| Crystal | Space group | Functional | Result | experimental value |
|---|---|---|---|---|
| K2NiP2 | Cmcm | r²SCAN | crystal density 2.71 g/cm3; E_hull (compound itself excluded from the hull) -35 meV per atom; E_coh 3.21 eV/atom | - |
| NOTa | I41md, no. 109 | r²SCAN | crystal density 8.91 g/cm3 | - |
| Br6Cl2NbSi | C2/m, no. 12 | r²SCAN+rVV10 | crystal density 3.30 g/cm3; E_hull (compound itself excluded from the hull) 42 meV per atom; E_coh 3.39 eV/atom | - |
| cinnabar-type HgSe | - | r²SCAN+D4 | crystal density 8.68 g/cm3; E_hull (compound itself excluded from the hull) -157 meV per atom | HgSe (tiemannite, F-43m): density 8.266 g/cm³ |
| RbFeCl4 | R-3m | r²SCAN+U+rVV10 | crystal density 2.96 g/cm3 | - |
| WC-type CRe | - | r²SCAN | crystal density 16.49 g/cm3; E_coh 7.39 eV/atom; DOS(E_F) 0.362 per eV per atom | - |
| PdPoSn | P213, no. 198 | GGA-PBEsol | crystal density 9.90 g/cm3; DOS(E_F) 0.33 per eV per atom | - |
| O4SnTi | P2/c, no. 13 | r²SCAN | crystal density 5.79 g/cm3; E_coh 5.80 eV/atom | - |
| H2Li2Rh | I4/mmm, no. 139 | r²SCAN | crystal density 4.39 g/cm3; E_hull (compound itself excluded from the hull) 31 meV per atom; DOS(E_F) 0.22 per eV per atom | - |
| HgLi3 | Fm-3m, no. 225 | r²SCAN | crystal density 5.35 g/cm3; E_hull (compound itself excluded from the hull) -7 meV per atom; E_coh 1.58 eV/atom; DOS(E_F) 0.39 per eV per atom | - |
| FeMn2O6Ta | R3, no. 146 | r²SCAN | crystal density 6.63 g/cm3; E_hull (compound itself excluded from the hull) 37 meV per atom | - |
| BiGaO8P2 | C2, no. 5 | r²SCAN | crystal density 4.29 g/cm3; E_hull (compound itself excluded from the hull) 61 meV per atom; E_coh 5.02 eV/atom | - |
| AuCsSb | Cmcm, no. 63 | r²SCAN | crystal density 6.35 g/cm3; E_hull (compound itself excluded from the hull) -33 meV per atom; E_coh 2.78 eV/atom | - |
| Cs2AuClF8 | Immm | r²SCAN | crystal density 4.74 g/cm3; E_hull (compound itself excluded from the hull) 6 meV per atom; E_coh 2.85 eV/atom | - |
| YB2C2 | P4/mbm | r²SCAN | crystal density 4.37 g/cm3; E_hull (compound itself excluded from the hull) -42 meV per atom; DOS(E_F) 0.18 per eV per atom | - |
| Po2Rb6S | P-3m1, no. 164 | r²SCAN+rVV10 | crystal density 3.68 g/cm3; E_hull (compound itself excluded from the hull) 28 meV per atom; E_coh 2.53 eV/atom | - |
| La2RhSn4 | Amm2 | r²SCAN+rVV10 | crystal density 7.61 g/cm3; E_hull (compound itself excluded from the hull) 33 meV per atom; E_coh 4.84 eV/atom; DOS(E_F) 0.52 per eV per atom | - |
| BaHg2Tl6 | P4/mmm, no. 123 | r²SCAN+rVV10 | crystal density 10.88 g/cm3; E_hull (compound itself excluded from the hull) 54 meV per atom; E_coh 2.15 eV/atom; DOS(E_F) 0.65 per eV per atom | - |
| Cl3EuK | R-3, no. 148 | r²SCAN+rVV10 | crystal density 3.05 g/cm3; E_hull (compound itself excluded from the hull) 63 meV per atom; E_coh 4.02 eV/atom | - |
| Cu4Ge4Y3 | Immm, no. 71 | r²SCAN | crystal density 7.00 g/cm3; E_hull (compound itself excluded from the hull) -21 meV per atom; E_coh 4.64 eV/atom; DOS(E_F) 0.19 per eV per atom | - |
| BiClPt | P4/nmm, no. 129 | r²SCAN+rVV10 | crystal density 10.69 g/cm3; E_hull (compound itself excluded from the hull) 82 meV per atom; E_coh 3.91 eV/atom; DOS(E_F) 0.35 per eV per atom | - |
| AlKMgP2 | C2/m, no. 12 | LAK | crystal density 2.12 g/cm3; E_hull (compound itself excluded from the hull) 33 meV per atom | - |
| Be2IrRh | Fm-3m, no. 225 | r²SCAN | crystal density 12.17 g/cm3; E_hull (compound itself excluded from the hull) 2 meV per atom; E_coh 5.65 eV/atom; DOS(E_F) 0.64 per eV per atom | - |
| B2CaS4 | I-4, no. 82 | r²SCAN+rVV10 | crystal density 2.56 g/cm3; E_hull (compound itself excluded from the hull) 63 meV per atom; E_coh 4.89 eV/atom | - |
| MoOs | Pm-3m, no. 221 | r²SCAN | crystal density 15.83 g/cm3; E_coh 6.49 eV/atom; DOS(E_F) 1.334 per eV per atom | - |
| Co2Sn2Th | P4/nmm, no. 129 | r²SCAN | crystal density 9.89 g/cm3; E_hull (compound itself excluded from the hull) 97 meV per atom; E_coh 4.63 eV/atom; DOS(E_F) 0.76 per eV per atom | - |
| LaNiZn | Pnma, no. 62 | GGA-PBE | crystal density 7.30 g/cm3; E_hull (compound itself excluded from the hull) 4 meV per atom; E_coh 3.75 eV/atom; DOS(E_F) 0.75 per eV per atom | - |
| Co8Hf6Ir8Si7 | Fm-3m, no. 225 | r²SCAN | crystal density 13.67 g/cm3; E_hull (compound itself excluded from the hull) 27 meV per atom; E_coh 6.48 eV/atom; DOS(E_F) 0.36 per eV per atom | - |
| Fe6Ge3LiSi | R3m, no. 160 | GGA-PBEsol | crystal density 7.310 g/cm3; average nearest-neighbor distance 2.408 Å; unit-cell parameter a 4.928 Å; c-axis lattice parameter 19.05 Å; mean nearest-neighbour (NN) distance of germanium for a coordination number of 6 2.456 Å; mean nearest-neighbour (NN) distance of silicon for a coordination number of 6 2.429 Å | - |
| BH4K | R3m, no. 160 | r²SCAN | crystal density 1.08 g/cm3; E_hull (compound itself excluded from the hull) 20 meV per atom; E_coh 3.17 eV/atom | BH4K (Fm-3m): density 1.18 g/cm³ |
| BaLi2O4Si | I-42m, no. 121 | r²SCAN | crystal density 4.09 g/cm3; E_hull (compound itself excluded from the hull) 51 meV per atom; E_coh 5.47 eV/atom | - |
| B2CCo2Y | I4/mmm, no. 139 | r²SCAN | crystal density 6.20 g/cm3; E_hull (compound itself excluded from the hull) 30 meV per atom; E_coh 6.02 eV/atom; DOS(E_F) 0.40 per eV per atom | - |